SiGe₃N₄O₂ (#1) / MACE-MPA-0 (machine-learned potential) / conventional cell volume: 137.1 Å³ / number of formula units Z: 1 / volume per atom: 13.71 Å³
PbVS₃ (#36) / SevenNet-0 (machine-learned potential) / volume of the conventional unit cell: 476.0 Å³ / number of formula units Z: 4
A15 Nb3Sn (Pm-3n) / DFT-PBEsol / unit cell volume: 145.1 Å³ / number of formula units Z: 2
LiZnAl₃P₄ (#215) / r²SCANh / unit-cell volume (9 atoms): 169.3 Å³
SnPb₂Se₂Te (#156) / rev-vdW-DF2 / unit cell volume (6 atoms): 181.8 Å³
Ba₈In₅Ta₅O₂₇ (#164) / DFT-r2SCAN / unit cell volume: 639.5 Å³ / number of atoms in the cell: 45
KRbSe (#216) / BEEF-vdW / cell volume (12 atoms): 516.6 Å³
Al₃CoNi (#156) / PET-OMat-S (machine-learned potential) / conventional cell volume: 68.62 Å³ / number of formula units Z: 1 / volume per atom: 13.72 Å³
YCd₂AsO₆ (#146) / DFT (LDA) / unit cell volume (hexagonal axes): 354.5 Å³ / number of atoms in the cell: 30
HfMoTi₂Si₄ (#6) / AM05 / unit cell volume: 118.2 Å³ / number of atoms in the cell: 8
NaTaO₂ (#187) / DFT-r2SCAN / conventional cell volume: 174.4 Å³ / number of formula units Z: 4
CsHF₂ (#166) / SCAN+rVV10 / unit cell volume (hexagonal axes): 271.7 Å³ / number of formula units Z: 3 / volume per atom: 22.64 Å³
InSbSeTe₂ (#160) / PET-MAD-S 1.6+D3(BJ) (machine-learned potential) / conventional cell volume (hexagonal axes): 446.1 Å³ / number of atoms in the cell: 15
RbNbO₃ (#99) / DFT-r2SCAN / unit cell volume (Z = 1): 81.00 Å³
FeNi12Ga3 (P4/mmm) / DFT-r2SCAN / cell volume: 176.3 Å³ / number of atoms in the cell: 16
PdSe (P63/mmc) / WC / conventional cell volume (Z = 2): 71.95 Å³
InSe (#58) / MACE-MPA-0+D3(BJ) (machine-learned potential) / volume of the conventional unit cell: 207.4 Å³ / number of formula units Z: 4 / volume per atom: 25.92 Å³
SnCdSSe (#59) / PET-OMat-S (machine-learned potential) / cell volume: 195.1 Å³ / number of atoms in the cell: 8
W₅InB₁₈ (#156) / DFT-r2SCAN / volume of the unit cell: 229.2 Å³ / number of atoms in the cell: 24
GaCrMoTe4 (P-1) / r²SCAN+rVV10 / cell volume V: 818.2 Å³ / number of atoms in the cell: 28
Co₃Pd (#12) / EAM (force field) / unit cell volume (Z = 4): 196.2 Å³
Ni2Au2Se5 (P21/m) / r²SCAN+rVV10 / conventional cell volume (Z = 4): 747.4 Å³
Cu3BiTe4 (C2/m) / PET-OMAD-S (machine-learned potential) / conventional cell volume: 379.0 Å³ / number of formula units Z: 2
Tl (Im-3m) / revPBE / unit cell volume (2 atoms): 67.06 Å³
LaRh₃P (#107) / DFT-r2SCAN / conventional cell volume: 173.1 Å³ / number of formula units Z: 2 / volume per atom: 17.31 Å³
Hf₂BiP (#194) / DFT-r2SCAN / cell volume: 170.1 Å³ / number of formula units Z: 2
SrPt2SbGe (P4/nmm) / DFT-PBEsol / cell volume (Z = 2): 211.3 Å³
SrMgAgSn₂ (#22) / MS-PBEl / unit cell volume: 533.8 Å³ / number of atoms in the cell: 20
SrAu₂Cd (#166) / SevenNet-0 (machine-learned potential) / cell volume V (hexagonal axes): 311.0 Å³ / number of formula units Z: 3
ZrTiGe (#160) / DFT-PBE / conventional cell volume (hexagonal axes): 184.7 Å³ / number of atoms in the cell: 9 / volume per atom: 20.52 Å³
YNiBC (P4/nmm) / DFT-r2SCAN / cell volume: 96.32 Å³ / number of atoms in the cell: 8
Cs2LiGaCl6 (Fm-3m) / DFT-PBEsol / unit cell volume (Z = 4): 1008 Å³